First-principles data

According to r2SCAN, monoclinic Ta₂V₄Co₃C₃ (space group C2/c) has an E_hull of 54 meV/atom, an E_coh of 6.38 eV/atom, an electronic DOS g(EF) of 0.53 per eV per atom, a γ_band of 14.9 mJ/(mol K²), a calculated density of 9.46 g/cm^3 and a DFT+SOC formation energy of -0.406 eV/atom.
According to r2SCAN, orthorhombic GdTc₄Ge₂ (space group Cmmm) has an E_hull of 0.0 meV/atom, an E_coh of 5.69 eV/atom, an electronic DOS g(EF) of 0.66 per eV per atom, a γ_band of 10.85 mJ/(mol K²) and a calculated density of 9.59 g/cm^3.
At the r2SCAN level, orthorhombic Nb₁₂ZnAl₃ (space group Pmmm) shows an E_hull of 46 meV/atom, an E_coh of 5.76 eV/atom, an electronic DOS g(EF) of 1.27 per eV per atom, a γ_band of 47.8 mJ/(mol K²) and a calculated density of 7.56 g/cm^3.
According to r2SCAN+rVV10, amorphous lanthanum zirconium tellurium oxide (Zr/(La+Zr+Te) = 0.4, Te/(La+Zr+Te) = 0.07) (remark: a learned potential made the glass) has a phonon entropy Sph (T = 300 K) of 2.80 k_B per atom and a zero-point vibrational energy of 57.4 meV/atom.
At the r2SCAN level, triclinic MnNi₆Ir₂ (space group P1̄) shows an E_hull of 51 meV/atom, an E_coh of 5.10 eV/atom, an electronic DOS g(EF) of 0.99 per eV per atom, a γ_band of 20.97 mJ/(mol K²), a calculated density of 12.35 g/cm^3 and a DFT+SOC formation energy of -0.065 eV/atom.
At the r2SCAN+rVV10, harmonic level, hexagonal Sc₄SbTe₃ (space group P6₃/mmc) (element: Te) shows an upper edge divided by lower edge of the lowest-frequency gap in the r2SCAN phonon spectrum (set to 1 without a gap) of 1.24, a zero-point energy (ZPE) calculated with r2SCAN of 27.8 meV/atom, a vib. entropy (298 K, r2SCAN) of 288.0 J/(mol K), a mean vibration frequency of tellurium atoms with the r²SCAN meta-GGA of 114 1/cm, a mean force constant of Te (r2SCAN) of 112 N/m and an RMS displacement of Te along one axis at 0 K (r2SCAN) of 0.0365 angstrom.
At the r2SCAN+rVV10 level, amorphous Se-Sb-Ge (23 at.% Sb and 10 at.% Ge, balance Se) (remark: a learned potential made the glass) shows a phonon entropy Sph (T = 300 K) of 5.22 k_B per atom and a zero-point vibrational energy of 24.2 meV/atom.
According to r2SCAN, orthorhombic Sc₆PdCu₅ (space group Cmmm) has an E_hull of 0.0 meV/atom, an E_coh of 4.36 eV/atom, an electronic DOS g(EF) of 0.63 per eV per atom, a γ_band of 17.8 mJ/(mol K²) and a calculated density of 5.61 g/cm^3.
According to r2SCAN, FeAsS (space group Pmn21) has an E_hull of 15 meV/atom, an E_coh of 3.85 eV/atom, an electronic DOS g(EF) of 0.09 per eV per atom, a γ_band of 0.60 mJ/(mol K²) and a calculated density of 6.12 g/cm^3. Experimentally, FeAsS (arsenopyrite, P21/c) has a density of 6 g/cm³ (specific gravity).
According to r2SCAN, orthorhombic Pt₂TiAl (space group Pmmm) has an E_hull of 15 meV/atom, an E_coh of 5.95 eV/atom, an electronic DOS g(EF) of 0.38 per eV per atom, a γ_band of 3.60 mJ/(mol K²), a calculated density of 12.93 g/cm^3 and a DFT+SOC formation energy of -1.020 eV/atom.
According to r2SCAN, monoclinic Ca₂PtSi₂ (space group C2/m) has an E_hull of 33 meV/atom, an E_coh of 4.69 eV/atom, an electronic DOS g(EF) of 0.34 per eV per atom, a γ_band of 4.00 mJ/(mol K²), a calculated density of 5.32 g/cm^3 and a DFT+SOC formation energy of -0.845 eV/atom.
According to r2SCAN, cubic TiCo₄Rh (space group F4̄3m) has an E_hull of 56 meV/atom, an E_coh of 5.06 eV/atom, an electronic DOS g(EF) of 0.70 per eV per atom, a γ_band of 9.90 mJ/(mol K²) and a calculated density of 8.80 g/cm^3.
At the r2SCAN level, tetragonal Pd₄Ag₃Zn (space group I4/mmm) shows an E_hull of 35 meV/atom, an E_coh of 3.50 eV/atom, an electronic DOS g(EF) of 0.23 per eV per atom, a γ_band of 4.32 mJ/(mol K²) and a calculated density of 10.84 g/cm^3.
At the PBEsol+DMFT level, cubic Ru₂CoSi (space group F4̄3m) (lattice parameters set to Fe₂CoSi values) shows a coefficient of the T-linear term in the electronic heat capacity of 42.88 mJ/(mol K²).
According to r2SCAN, Nb4NiB (space group P4/mcc) has an E_hull of 55 meV/atom, an E_coh of 6.42 eV/atom, an electronic DOS g(EF) of 0.54 per eV per atom, a γ_band of 7.56 mJ/(mol K²) and a calculated density of 8.35 g/cm^3.
At the PBEsol+DMFT level, trigonal NbMoSeTe₃ (space group P3m1) (-1.5% (0001) biaxial strain) shows a coefficient of the T-linear term in the electronic heat capacity of 11.010 mJ/(mol K²).